First-principles data

| Compound | Symmetry | System | Method | Remark | Result |
|---|---|---|---|---|---|
| SnSi(PO4)2 | C2/m | - | r²SCAN | - | stiffness matrix element C11 159 GPa; stiffness matrix element C12 89.4 GPa; stiffness matrix element C13 38.7 GPa; stiffness matrix element C22 326 GPa; stiffness matrix element C23 57.2 GPa; stiffness matrix element C33 142 GPa |
| AlBaO6SbSr | F-43m | O vacancy defect | the study of a defect in HSE06 (with r2SCAN's lattice and size correction) | - | HSE06 donor ionization energy 1.59 eV; HSE06-calculated depth of the deepest anion vacancy defect level, measured from the nearer of the VBM and CBM 1.61 eV |
| AlRh7 | Fm-3m | - | r²SCAN | - | imaginary part of the interband dielectric function at 3 eV 12; imaginary part of the interband dielectric function at 5 eV 5.2 |
| Bi2NaSr | P4/mmm | - | r2SCAN+rVV10 | - | formation energy -0.69 eV atom⁻¹ |
| Ca4Fe3H22Mg4 | P-43m | - | r²SCAN | - | m*_DOS (electrons) 0.93 m_0; NC (300 K) 2.3e+19 cm⁻³; ΔE to next CB 0.16 eV; effective hole mass 12 m_0; mdh* 24 m_0; VB effective density of states at 300 K 2.9e+21 cm⁻³ |
| C3La2Ni5 | P4/mbm | (001)-oriented surface, Ni4C3-terminated, with La2Ni beneath | r²SCAN | - | workfunction 4.96 eV |
| CrIrNi2 | P4/mmm | - | r²SCAN | - | reflectivity at 450 nm 69 %; reflectivity at 550 nm 68 %; reflectivity at 633 nm 67 %; reflectivity at 650 nm 66 % |
| TeZn | - | temperature: 300, mass of: Zn, mass: 20.0 | Boltzmann equation in the hybrid HSE06, with Zn's mass set to 20 | - | wave-like tunneling fraction of κL at 300 K from the HSE06 Boltzmann transport equation with one element's atomic mass altered 0.71 %; HSE06-BTE ratio of four-phonon to total scattering for heat-conducting modes at T = 300 K, with the mass of one atomic species altered 24.2 %; phonon mean free path at 50% cumulative lattice thermal conductivity at 300 K (BTE, HSE06, one element's mass changed) 200.1 nm; a-axis lattice thermal conductivity at 300 K (BTE, HSE06, atomic mass of one element modified) 32.74 W m⁻¹ K⁻¹; κL along b at 300 K (BTE, HSE06, one element's mass modified) 32.74 W m⁻¹ K⁻¹; lattice thermal conductivity along the c axis at 300 K (BTE, HSE06) with the atomic mass of one element altered 32.74 W m⁻¹ K⁻¹ |
| Ba4Bi3O12Tl | C2/m | - | r²SCAN | - | electronic density of states at the Fermi level N(EF) 0.082 per eV per atom |
| InVF4 | C2/c | - | r2SCAN+U | - | stiffness matrix element C44 51.2 GPa; stiffness matrix element C55 21.4 GPa; stiffness matrix element C66 24.7 GPa; stiffness matrix element C15 6.4 GPa; stiffness matrix element C25 -1.3 GPa; stiffness matrix element C35 -11.3 GPa |
| β-Lu2O7Si2 | - | at p = 3 GPa | PBEsol | - | directionally averaged hole effective mass (harmonic mean) 2.626 m_0 |
| Fe8TiY3 | R3m | - | r²SCAN | - | d ln M/d ln V 0.82; hydrostatic bulk modulus 111 GPa |
| Cl6NiRa | R-3m | - | BEEF-vdW | - | atomic volume 27.4 Å3/atom |
| BiBrS | Pnma | - | r2SCAN+rVV10 shifted to the HSE06 gap | - | calculated onset–gap separation (E_onset − E_gap) 0.10 eV; photon energy at which the direct absorption coefficient reaches 10 μm⁻¹ 3.26 eV; α_direct at λ = 589 nm 0.00 per μm; limiting efficiency of a 0.5-micrometre-thick solar cell based on the direct absorption spectrum 7.9 % |
| film of monoclinic ZnV2O6 (10-1) on orthorhombic Rb2ZnCl4 (001) | - | - | r2SCAN+rVV10 | - | interfacial work of separation 0.482 J/m²; minimum distance across the interface d_min 2.42 Å; dipole potential step across the interface 1.72 eV |
| AuCa2Pd | P4/mmm | - | r²SCAN | - | optical dielectric constant (real part, 633 nm) -8.7; imaginary permittivity ε″ at 633 nm 7.6 |
| Ga2MgNi | Cmcm | - | r²SCAN | - | volume-normalized absorption cross section of a small nanosphere in water (400–700 nm) 14 μm²/μm³; volume-normalized absorption cross section of a small nanosphere in water (700–1350 nm) 4.8 μm²/μm³ |
| C16H14 | P2_1 | - | r2SCAN+rVV10 | - | energy separation between the two highest valence bands 0.00 eV |
| CsUMoO6 | Imma | - | r2SCAN+U | - | total magnetic moment per atom 0.11 μ_B/atom |
| LaIrPtIn5 | Imm2 | - | r²SCAN | metallic, and in good metals electrons carry most of the heat | bulk-to-shear modulus ratio 2.48; P-wave velocity VP 3.73 km s⁻¹; transverse sound velocity 1.91 km s⁻¹; Debye velocity 2.14 km s⁻¹; θD 225 K; minimum lattice contribution to the thermal conductivity 0.52 W m⁻¹ K⁻¹ |
| GdBiFe2O6 | R3 | - | r²SCAN | - | maximum atomic magnetic moment μ_max 6.87 μ_B; saturation magnetic polarisation Js 0.68 T; energy of the lowest non-ferromagnetic order relative to the ferromagnetic state -196 meV per magnetic atom |
| FHfSe2Tl | P2_1/m | - | r2SCAN+rVV10 shifted to the HSE06 gap | - | long-wavelength limit of the optical refractive index n∞ 2.68; high-frequency dielectric constant ε∞ 7.17; optical constant n at 589 nm 3.07; long-wavelength birefringence 0.512; Δn(589 nm) 1.002; photon energy at which the direct absorption coefficient reaches 1 μm⁻¹ 1.88 eV |
| rhombohedral GaLaO3 | - | F substituting for O, at the allowed chemical potentials that minimize its formation energy | r2SCAN with HSE06 band edges | - | formation energy at the VBM for charge state +1 -2.55 eV; formation energy at the VBM for charge state -1 7.98 eV |
| F6SrTh | R-3 | - | PBEsol | - | formation energy -4.00 eV atom⁻¹ |